[r2SCAN meta-GGA] SrInF5 (C2/c): mean Sr on-site force constant = 116 N/m, mean In on-site force constant = 282 N/m, mean F on-site force constant = 106 N/m
[r²SCAN+rVV10] MoS2Se2W (No. 156): mean W on-site force constant = 405 N/m, mean Mo on-site force constant = 384 N/m, mean Se on-site force constant = 208 N/m, mean S on-site force constant = 206 N/m
[r2SCAN meta-GGA] beta-NaFeO2-type GaLiS2: mean Li on-site force constant = 49 N/m, mean Ga on-site force constant = 189 N/m, mean S on-site force constant = 144 N/m
[r2SCAN meta-GGA] CsCl-type MnV: mean V on-site force constant = 176 N/m, mean Mn on-site force constant = 141 N/m